r²SCAN+rVV10 with HSE06 band edges gives the monoclinic Ta2O5(110)/monoclinic AlGa3N4(010) [wurtzite (11-20)] heterointerface a valence band offset ΔE_v (positive if lower in the substrate) of -1.93 eV and a conduction band offset ΔE_c (positive if lower in the substrate) of -0.98 eV.